| Formula | Space group | Theory | DOS mass of holes m_dh from G0W0 quasiparticle bands [m₀] |
|---|---|---|---|
| cubic Zn2Si3O8 | P4332 | G₀W₀@r²SCAN, with spin-orbit coupling where it matters, at 300 K | 9.56 |